Computed values

hexagonal Cs5CdNi4F15 (space group P63/mmc, hexagonal) was studied in r2SCAN+U, where its volume of the unit cell (Z = 2) equals 843.0 Å³.
YLu3O6 (space group R3) was studied in SevenNet-0 (machine-learned potential), where its volume of the unit cell (hexagonal axes, 30 atoms) equals 439.5 Å³ and its volume per atom equals 14.65 Å³.
tetragonal Pr3Ta2N6 (space group I4/mmm, tetragonal) was studied in DFT-r2SCAN, where its volume of the unit cell equals 328.0 Å³ and its number of atoms in the cell equals 22.
Mg2GeO4 (space group P-3m1) was studied in DFT-r2SCAN, where its volume of the unit cell equals 153.7 Å³ and its number of atoms in the cell equals 14.
BaSn2 (space group P63/mmc) was studied in DFT (LDA), where its volume of the unit cell equals 204.1 Å³ and its number of atoms in the cell equals 6.
rhombohedral Hg5S2Se3 (space group R3m, rhombohedral) was studied in DFT-r2SCAN, where its volume of the unit cell (hexagonal axes) equals 843.4 Å³, its number of formula units Z equals 3 and its volume per atom equals 28.11 Å³.
tetragonal Ti5IrGa2 (space group I4/mmm, tetragonal) was studied in DFT-r2SCAN, where its volume of the unit cell equals 247.6 Å³ and its number of formula units Z equals 2.
Within PET-OMat-S (machine-learned potential), orthorhombic MnCr6Ga6 (space group Immm, orthorhombic) is found to have a volume of the unit cell of 369.5 Å³ and a number of atoms in the cell of 26.
Within DFT-r2SCAN, rhombohedral Cs2K2ZnP2 (space group R-3m, rhombohedral) is found to have a volume of the unit cell (hexagonal axes) of 813.0 Å³ and a number of formula units Z of 3.
Within DFT-r2SCAN, hexagonal MgCd5 (space group P-62m, hexagonal) is found to have a volume of the unit cell (Z = 1) of 128.2 Å³ and a volume per atom of 21.37 Å³.
bcc Ba was studied in revPBE, where its volume of the unit cell (2 atoms) equals 133.9 Å³.
Mn3Ni (space group Pm-3n) was studied in DFT-PBEsol, where its volume of the unit cell (8 atoms) equals 82.67 Å³.